Computed values

When PrCuO3 (space group R-3c) is calculated with r²SCAN+U (remark: 4f moments left out), the largest site-resolved magnetic moment is 0.80 μB, the magnetization is 0.00 T and the energy gain of the FM state over the most stable alternative spin configuration is -195 meV per magnetic atom. When orthorhombic Yb$_2$O$_5$C (space group Cmcm) is calculated with r2SCAN meta-GGA, the m$_e$* along b is 12 mₑ and the electron effective mass along a is 17 mₑ. We ran r²SCAN+rVV10 on C14H12N2O (space group P-1) and found that its ⟨V$_{Bader}$⟩(C) is 9.5 Å³, its ⟨V$_{Bader}$⟩(H) is 6.5 Å³, its ⟨V$_{Bader}$⟩(O) is 14.7 Å³ and its ⟨V$_{Bader}$⟩(N) is 16.0 Å³. When hexagonal Pd$_3$Ir$_3$Ge$_2$Si (space group P$\bar{6}$) is calculated with r2SCAN meta-GGA, the V/N is 14.8 Å³ per atom. When a film of ZrW$_2$(111) on FeAs$_2$(001) is calculated with r²SCAN+rVV10, the minimum atom–atom distance between film and substrate is 2.38 angstrom and the interfacial dipole shift is -0.98 eV. When a film of Au(111) on NiWO$_4$(010) is calculated with r²SCAN+rVV10 (remark: this method failed a lab check: work of separation), the ideal work of separation (W$_{sep}$) is 0.727 J/m². When orthorhombic SmBS$_3$ (space group Pna2$_1$) (at a temperature of 300 K) is calculated with r2SCAN meta-GGA, the median heat-carrier MFP is 24 nm, the v$_{median}$ of heat-carrying phonons is 2.5 km s⁻¹ and the median heat-carrier lifetime is 9.0 ps. We ran the study of a defect (r²SCAN, against HSE06's band edges, with one trapped carrier's self-interaction removed) on Li$_{\mathrm{Mg}}$ in orthorhombic SnMgKRbS$_4$ (space group I222) and found that its defect formation energy for a midgap Fermi level, minimized over the allowed atomic chemical potentials is 0.16 eV.